- monoclinic Au₆Pd₄Ni (C2/m), double counting: fixed, bands: r2scan, kelvin: 600: r2SCAN+DMFT at 600 K with a fixed double counting magnetic-ion share of the DMFT DOS at the gap edge where that share is smaller (0 if gapless or if a wide band sets the gap) 0.00 %
- rhombohedral VCaO₂ (R-3m), u: 9.0, double counting: following, bands: r2scan, kelvin: 600: r2SCAN+DMFT at 600 K with U = 9 eV magnetic-ion share of the DMFT DOS at the gap edge where that share is smaller (0 if gapless or if a wide band sets the gap) 51 %
- monoclinic CrKF₃, u: 3.0, double counting: following, bands: pbesol, kelvin: 600: PBEsol+DMFT at 600 K with U = 3 eV magnetic-ion share of the DMFT DOS at the gap edge where that share is smaller (0 if gapless or if a wide band sets the gap) 91 %
- hexagonal Cr₂VP₃ (P6₃/mcm), double counting: fixed, bands: pbesol, kelvin: 600: PBEsol+DMFT at 600 K with a fixed double counting magnetic-ion share of the DMFT DOS at the gap edge where that share is smaller (0 if gapless or if a wide band sets the gap) 0.00 %
- hexagonal Mn₂BN (P-6m2), double counting: fixed, bands: pbesol, kelvin: 600: PBEsol+DMFT at 600 K with a fixed double counting magnetic-ion share of the DMFT DOS at the gap edge where that share is smaller (0 if gapless or if a wide band sets the gap) 0.00 %
- orthorhombic ReSrO₄ (Pbcn), double counting: following, bands: r2scan, kelvin: 600: r2SCAN+DMFT at 600 K magnetic-ion share of the DMFT DOS at the gap edge where that share is smaller (0 if gapless or if a wide band sets the gap) 65 %
- rhombohedral Mn₈Ti₂ZrHf (R3m), double counting: fixed, bands: r2scan, kelvin: 600: r2SCAN+DMFT at 600 K with a fixed double counting magnetic-ion share of the DMFT DOS at the gap edge where that share is smaller (0 if gapless or if a wide band sets the gap) 0.00 %
- orthorhombic AgPd₅Ni₃ (Cmmm): PBEsol+DMFT at 600 K with a fixed double counting magnetic-ion share of the DMFT DOS at the gap edge where that share is smaller (0 if gapless or if a wide band sets the gap) 0.00 %
- CrRu3Si4 (R3), double counting: fixed, bands: pbesol, kelvin: 600: PBEsol+DMFT at 600 K with a fixed double counting magnetic-ion share of the DMFT DOS at the gap edge where that share is smaller (0 if gapless or if a wide band sets the gap) 0.00 %
- B20 FeGe, double counting: fixed, bands: pbesol, kelvin: 600: PBEsol+DMFT at 600 K with a fixed double counting magnetic-ion share of the DMFT DOS at the gap edge where that share is smaller (0 if gapless or if a wide band sets the gap) 0.00 %
- V3Sn (Pm-3n), double counting: fixed, bands: pbesol, kelvin: 600: PBEsol+DMFT at 600 K with a fixed double counting magnetic-ion share of the DMFT DOS at the gap edge where that share is smaller (0 if gapless or if a wide band sets the gap) 0.00 %
- tetragonal Al₅IrZr (P4/mmm): r2SCAN+DMFT at 600 K with a fixed double counting magnetic-ion share of the DMFT DOS at the gap edge where that share is smaller (0 if gapless or if a wide band sets the gap) 0.00 %
- monoclinic RuNa₅O₄ (C2/m), double counting: following, bands: pbesol, kelvin: 1200: PBEsol+DMFT at 1200 K magnetic-ion share of the DMFT DOS at the gap edge where that share is smaller (0 if gapless or if a wide band sets the gap) 65 %
- NbMn2 (Fd-3m), double counting: fixed, bands: r2scan, kelvin: 600: r2SCAN+DMFT at 600 K with a fixed double counting magnetic-ion share of the DMFT DOS at the gap edge where that share is smaller (0 if gapless or if a wide band sets the gap) 0.00 %
- Ti4Mn6AlGe (P-3m1), j: 0.92, double counting: fixed, bands: pbesol, kelvin: 600: PBEsol+DMFT at 600 K with J = 0.92 eV and a fixed double counting magnetic-ion share of the DMFT DOS at the gap edge where that share is smaller (0 if gapless or if a wide band sets the gap) 0.00 %
- SrLaNiRuO6 (Pc), double counting: fixed, bands: pbesol, kelvin: 600: PBEsol+DMFT at 600 K with a fixed double counting magnetic-ion share of the DMFT DOS at the gap edge where that share is smaller (0 if gapless or if a wide band sets the gap) 32 %
- tetragonal AlZnCo₆ (P4/mmm), double counting: fixed, bands: r2scan, kelvin: 600: r2SCAN+DMFT at 600 K with a fixed double counting magnetic-ion share of the DMFT DOS at the gap edge where that share is smaller (0 if gapless or if a wide band sets the gap) 0.00 %, DMFT lasting moment m averaged over the Co sites 0.77 Bohr magnetons
- TiFeSi (P-62m): r2SCAN+DMFT at 600 K with a fixed double counting magnetic-ion share of the DMFT DOS at the gap edge where that share is smaller (0 if gapless or if a wide band sets the gap) 0.00 %
- orthorhombic TiMg₂O₃ (Immm), u: 6.5, double counting: following, bands: pbesol, kelvin: 600: PBEsol+DMFT at 600 K with U = 6.5 eV magnetic-ion share of the DMFT DOS at the gap edge where that share is smaller (0 if gapless or if a wide band sets the gap) 91 %
- Mn3FeGe2 (Ibam): r2SCAN+DMFT at 600 K with a fixed double counting magnetic-ion share of the DMFT DOS at the gap edge where that share is smaller (0 if gapless or if a wide band sets the gap) 0.00 %
- monoclinic Ti₂Te₃ (C2/m), double counting: fixed, bands: pbesol, kelvin: 600: PBEsol+DMFT at 600 K with a fixed double counting magnetic-ion share of the DMFT DOS at the gap edge where that share is smaller (0 if gapless or if a wide band sets the gap) 0.00 %
- TiFeRhSn (F-43m), double counting: fixed, bands: r2scan, kelvin: 600: r2SCAN+DMFT at 600 K with a fixed double counting magnetic-ion share of the DMFT DOS at the gap edge where that share is smaller (0 if gapless or if a wide band sets the gap) 0.00 %
- orthorhombic V₃B₂O₆ (Pnnm), double counting: following, bands: r2scan, kelvin: 600: r2SCAN+DMFT at 600 K magnetic-ion share of the DMFT DOS at the gap edge where that share is smaller (0 if gapless or if a wide band sets the gap) 72 %
- tetragonal CoFe₄SiB₂ (I4/mcm): r2SCAN+DMFT at 600 K with a fixed double counting magnetic-ion share of the DMFT DOS at the gap edge where that share is smaller (0 if gapless or if a wide band sets the gap) 0.00 %, DMFT lasting moment m averaged over the Fe sites 0.75 Bohr magnetons
- orthorhombic TiHfN (Cmmm): PBEsol+DMFT at 600 K magnetic-ion share of the DMFT DOS at the gap edge where that share is smaller (0 if gapless or if a wide band sets the gap) 0.00 %
- cubic Ga₂Ni₆Gd₃ (Im-3m), double counting: fixed, bands: pbesol, kelvin: 600: PBEsol+DMFT at 600 K with a fixed double counting magnetic-ion share of the DMFT DOS at the gap edge where that share is smaller (0 if gapless or if a wide band sets the gap) 0.00 %
- tetragonal Ni₂LaP₂ (I4/mmm): PBEsol+DMFT at 600 K with a fixed double counting magnetic-ion share of the DMFT DOS at the gap edge where that share is smaller (0 if gapless or if a wide band sets the gap) 0.00 %
- cubic IrFeTiSi (F-43m), double counting: fixed, bands: r2scan, kelvin: 600: r2SCAN+DMFT at 600 K with a fixed double counting magnetic-ion share of the DMFT DOS at the gap edge where that share is smaller (0 if gapless or if a wide band sets the gap) 0.00 %
- LiScCr2Si2 (P4mm), double counting: fixed, bands: r2scan, kelvin: 600: r2SCAN+DMFT at 600 K with a fixed double counting magnetic-ion share of the DMFT DOS at the gap edge where that share is smaller (0 if gapless or if a wide band sets the gap) 0.00 %
- rhombohedral Ga₂Co₄FeV (R-3m): r2SCAN+DMFT at 600 K with a fixed double counting magnetic-ion share of the DMFT DOS at the gap edge where that share is smaller (0 if gapless or if a wide band sets the gap) 0.00 %, DMFT lasting moment m averaged over the Fe sites 2.59 Bohr magnetons
- orthorhombic Co₅Mg₂B₄ (Pbam), double counting: fixed, bands: r2scan, kelvin: 600: r2SCAN+DMFT at 600 K with a fixed double counting magnetic-ion share of the DMFT DOS at the gap edge where that share is smaller (0 if gapless or if a wide band sets the gap) 0.00 %, DMFT lasting moment m averaged over the Co sites 0.21 Bohr magnetons
- tetragonal Fe₂HfMgSi₂H₂ (P4mm), double counting: fixed, bands: r2scan, kelvin: 600: r2SCAN+DMFT at 600 K with a fixed double counting magnetic-ion share of the DMFT DOS at the gap edge where that share is smaller (0 if gapless or if a wide band sets the gap) 0.00 %